compound  symmetry  system  method  remark  result
RhSi2  No. 225  -  GGA-PBEsol  -  DOS within ~0.2 eV of E_F 0.334 states/eV per atom; average v_F 8.249 10⁵ m/s; G_VRH 19.36 GPa; isotropic Young's modulus in the Voigt–Reuss–Hill (VRH) scheme 55.99 GPa; single-crystal elastic constant C11 186.9 GPa; single-crystal elastic constant C12 167.2 GPa
InPu2Rh2  No. 127  -  LDA  -  DOS within ~0.2 eV of E_F 2.708 states/eV per atom; spin polarization P close to the Fermi level 80.13 %; largest local spin magnetic moment μ_spin 4.449 Bohr magnetons
Ca2La4Sn2PN  I4/mmm  -  GGA-PBEsol  -  DOS within ~0.2 eV of E_F 0.576 states/eV per atom
Rb2WBr6  Fm-3m  on the lattice of Rb2UBr6  HLE17  -  DOS within ~0.2 eV of E_F 1.614 states/eV per atom
SrNiSiN  P4/nmm  (100) surface, 3.7 Å film  GGA-PBEsol  -  DOS within ~0.2 eV of E_F 0.361 states/eV per atom
W2MoGeC4  P3m1  -  GGA-PBEsol  -  DOS within ~0.2 eV of E_F 0.499 states/eV per atom
BiSbSc2  No. 194  -  r2SCAN+SOC  -  DOS within ~0.2 eV of E_F 0.207 states/eV per atom
Nb2VW3  P4/mmm  -  rev-vdW-DF2  -  DOS within ~0.2 eV of E_F 0.695 states/eV per atom
Ag3RhZn4  No. 123  -  HISS+SOC  -  DOS within ~0.2 eV of E_F 0.203 states/eV per atom
MgCu4Zn  F-43m  -  r2SCAN+SOC  -  DOS within ~0.2 eV of E_F 0.390 states/eV per atom
PtCoSi  F-43m  on the lattice of PtPdSi  LDA  -  DOS within ~0.2 eV of E_F 0.650 states/eV per atom; average v_F 4.632 10⁵ m/s; largest local spin magnetic moment μ_spin 0.000 Bohr magnetons
CGe3Sn4  No. 115  -  r2SCAN+rVV10+SOC  -  DOS within ~0.2 eV of E_F 0.099 states/eV per atom
Cr3Si (trichromium silicide)  No. 223  -2% biaxial strain in the (111) plane  BLYP  -  DOS within ~0.2 eV of E_F 0.721 states/eV per atom; strain energy 12.75 meV/atom; direction-averaged in-plane stress σ_ip (positive for tension) -9.037 GPa
Sc2Zn  Pnma  (100) surface, 6.1 Å film  r²SCAN  -  DOS within ~0.2 eV of E_F 1.125 states/eV per atom
Mn8N  -  thin film exposing the (111) face, about 8 Å thick, with Fe for the outermost Mn  HSE  -  DOS within ~0.2 eV of E_F 0.288 states/eV per atom; spin polarization P close to the Fermi level -47.17 %; largest local spin magnetic moment μ_spin 3.556 Bohr magnetons
IrRhW  No. 11  (010) surface plane, 6.5 Å film  r2SCAN+SOC  -  DOS within ~0.2 eV of E_F 1.115 states/eV per atom
CaAg2PbSSe3  P1  at 0.5 GPa  HSE  -  DOS within ~0.2 eV of E_F 0.357 states/eV per atom
1T-MoS2  P-3m1  at 1 GPa  r2SCAN+D3(BJ)  -  DOS within ~0.2 eV of E_F 0.391 states/eV per atom; average v_F 4.092 10⁵ m/s
CoZnZr  No. 63  -  HISS  -  DOS within ~0.2 eV of E_F 0.382 states/eV per atom; G_VRH 70.71 GPa; isotropic Young's modulus in the Voigt–Reuss–Hill (VRH) scheme 184.6 GPa; Voigt-Reuss-Hill Poisson ratio ν_VRH 0.305; longitudinal acoustic velocity (polycrystalline average) 5.633 km/s; S-wave velocity of the polycrystalline material 2.984 km/s
ZrNb2C2  Immm  -  GGA-PBEsol  -  DOS within ~0.2 eV of E_F 0.316 states/eV per atom; G_VRH 135.9 GPa; isotropic Young's modulus in the Voigt–Reuss–Hill (VRH) scheme 335.2 GPa; Voigt-Reuss-Hill Poisson ratio ν_VRH 0.233; longitudinal acoustic velocity (polycrystalline average) 7.350 km/s; S-wave velocity of the polycrystalline material 4.335 km/s
AgInPdRh  No. 216  (110) surface plane, 6.7 Å film  r²SCAN  -  DOS within ~0.2 eV of E_F 0.482 states/eV per atom
GaZn5  No. 164  on the lattice of GaAl5  r²SCAN  -  DOS within ~0.2 eV of E_F 0.298 states/eV per atom; Drude plasma energy ħω_p averaged over directions 11.11 eV; unscreened plasma energy in the basal plane 11.12 eV; Drude plasma frequency for light polarized along c 11.10 eV; bulk resistivity × MFP, directional mean 6.377 10⁻¹⁶ Ω m²; basal-plane ρλ 6.320 10⁻¹⁶ Ω m²
ZnZr  No. 123  -  WC  -  DOS within ~0.2 eV of E_F 0.298 states/eV per atom; ρλ figure of merit for c-axis transport 53.46 10⁻¹⁶ Ω m²
Ag3Au2Y3  No. 189  -  GGA-PBEsol  -  DOS within ~0.2 eV of E_F 0.610 states/eV per atom
CaNiSi2  Cmcm  -  TM  -  DOS within ~0.2 eV of E_F 0.404 states/eV per atom
HfB (hafnium monoboride)  No. 63  -  HSE  -  DOS within ~0.2 eV of E_F 0.308 states/eV per atom; average v_F 6.908 10⁵ m/s
As2Co2Ti  No. 164  -  mBEEF  -  DOS within ~0.2 eV of E_F 0.685 states/eV per atom
CHf2Mg  No. 194  -  GGA-PBEsol  doubtful: the average over energy may be far from the value at the Fermi level itself, and can even change the other way  DOS within ~0.2 eV of E_F 0.680 states/eV per atom
Fe3HfTa2  No. 123  on the lattice of NbTa2Fe3  r²SCAN  -  DOS within ~0.2 eV of E_F 0.581 states/eV per atom; spin polarization P close to the Fermi level 60.00 %; G_VRH 90.45 GPa; isotropic Young's modulus in the Voigt–Reuss–Hill (VRH) scheme 236.8 GPa; single-crystal elastic constant C11 353.8 GPa; single-crystal elastic constant C12 135.8 GPa
Al2Au2BaMg  No. 164  -  r²SCAN  -  DOS within ~0.2 eV of E_F 0.388 states/eV per atom
AgPdSr  No. 187  -  optB88-vdW  -  DOS within ~0.2 eV of E_F 0.331 states/eV per atom; average v_F 8.066 10⁵ m/s
Cu4InZr  No. 216  -  BLYP  -  DOS within ~0.2 eV of E_F 0.711 states/eV per atom